| formula | space group | theory | remark | onset of direct absorption at 1 per μm [eV] | calculated onset above band gap [eV] | onset of direct absorption at 10 per μm [eV] | direct absorption at 589 nm [per μm] | efficiency of an ideal solar cell 0.5 μm thick by direct absorption [%] |
|---|---|---|---|---|---|---|---|---|
| SrB2Se4 | P21/c | r2SCAN shifted to the HSE06 gap | - | 3.27 | 0.17 | 4.22 | 0.00 | 2.2 |
| MnCuNa2F8 | C2/m | r2SCAN+U shifted to the HSE06 gap | - | 4.40 | 0.10 | 4.46 | 0.00 | 0.0 |
| VMgF6 | C2 | r2SCAN+U shifted to the HSE06 gap | - | 3.47 | 0.24 | 5.99 | 0.00 | 1.0 |
| C11H22INO2 | P2_1 | r2SCAN+rVV10 shifted to the HSE06 gap | - | 5.69 | 0.01 | 5.97 | 0.00 | 0.0 |
| NpRb3F7 | Cm | r2SCAN shifted to the HSE06 gap | - | 7.12 | 2.86 | 7.43 | 0.00 | 0.0 |
| C12H26O2 | P2_1/c | r2SCAN+rVV10 shifted to the HSE06 gap | - | 7.75 | 0.28 | 8.69 | 0.00 | 0.0 |
| SnF4 | I4/mmm | r2SCAN+rVV10 shifted to the HSE06 gap | - | 5.88 | 0.21 | 7.00 | 0.00 | 0.0 |
| C6H14N2O10 | P-1 | r2SCAN+rVV10 shifted to the HSE06 gap | - | 4.38 | 0.11 | 5.86 | 0.00 | 0.0 |
| Ta2AcRbO7 | P4/mmm | r2SCAN shifted to the HSE06 gap | - | 5.03 | 1.10 | 5.82 | 0.00 | 0.0 |
| Li3V2(PO4)3 | P21/c | r2SCAN+U shifted to the HSE06 gap | - | 3.20 | 0.08 | 5.20 | 0.00 | 2.5 |
| NpLiRbCl6 | P-31c | r2SCAN+rVV10 shifted to the HSE06 gap | - | 3.74 | 0.01 | 4.95 | 0.00 | 0.3 |
| ZnNaK2B5O10 | C2/c | r2SCAN shifted to the HSE06 gap | - | 6.18 | 0.17 | 8.32 | 0.00 | 0.0 |
| V5K3O14 | P31m | r2SCAN shifted to the HSE06 gap | - | 3.61 | 0.08 | 3.73 | 0.00 | 0.8 |
| K2RbAsCl6 | R3 | r2SCAN+rVV10 shifted to the HSE06 gap | - | 4.59 | 0.03 | 4.64 | 0.00 | 0.0 |
| K5Rb3H8 | R-3m | r2SCAN shifted to the HSE06 gap | - | 4.12 | 0.13 | 4.38 | 0.00 | 0.0 |
| Y2Zr2O7 | C2/m | r2SCAN shifted to the HSE06 gap | - | 6.48 | 0.50 | 6.79 | 0.00 | 0.0 |
| ZnCrO4 | C2/m | r2SCAN shifted to the HSE06 gap | - | 3.72 | 0.13 | 3.89 | 0.00 | 0.6 |
| TbPr2Rb3S6 | C2/m | r2SCAN+rVV10 shifted to the HSE06 gap | 4f levels left out | 3.60 | 0.47 | 3.71 | 0.00 | 0.8 |
| ScGe2TaO8 | I-4m2 | r2SCAN shifted to the HSE06 gap | - | 5.97 | 0.40 | 6.08 | 0.00 | 0.0 |
| Y2TmCs3S6 | C2/m | r2SCAN+rVV10 shifted to the HSE06 gap | 4f levels left out | 3.66 | 0.62 | 3.82 | 0.00 | 0.6 |
| FrHCl2 | Immm | r2SCAN+rVV10 shifted to the HSE06 gap | - | 6.45 | 0.12 | 7.15 | 0.00 | 0.0 |
| CuSrAtO6 | P312 | r2SCAN shifted to the HSE06 gap | - | 2.83 | 0.07 | 2.97 | 0.00 | 6.3 |
| SmPm2Rb3O6 | C2/m | r2SCAN shifted to the HSE06 gap | 4f levels left out | 5.00 | 0.10 | 5.36 | 0.00 | 0.0 |
| AgIO3 | Pbca | r2SCAN+rVV10 shifted to the HSE06 gap | - | 3.97 | 0.14 | 4.44 | 0.00 | 0.0 |
| TmBa2O3F | P4/nmm | r2SCAN shifted to the HSE06 gap | 4f levels left out | 5.52 | 0.53 | 6.37 | 0.00 | 0.0 |
| Al2PbGeO6 | C2/c | r2SCAN shifted to the HSE06 gap | - | 5.18 | 0.07 | 5.55 | 0.00 | 0.0 |
| BiAgSF2 | Cmcm | r2SCAN shifted to the HSE06 gap | - | 3.79 | 0.60 | 4.10 | 0.00 | 0.3 |
| La2O6S | I-42m | r2SCAN shifted to the HSE06 gap | - | 6.81 | 0.08 | 6.93 | 0.00 | 0.0 |
| CsAgBr2 | Cmcm | r2SCAN+rVV10 shifted to the HSE06 gap | - | 3.87 | 0.56 | 4.75 | 0.00 | 0.1 |
| ScBeRbS3 | Cmcm | r2SCAN shifted to the HSE06 gap | - | 3.19 | 0.07 | 3.71 | 0.00 | 2.8 |
| C22H34Co2N2O20 | P-1 | r2SCAN+rVV10 shifted to the HSE06 gap | - | 3.93 | 0.18 | 5.99 | 0.00 | 0.1 |
| NiSn2F6 | P-3 | r2SCAN+U+rVV10 shifted to the HSE06 gap | - | 4.82 | 0.11 | 4.92 | 0.00 | 0.0 |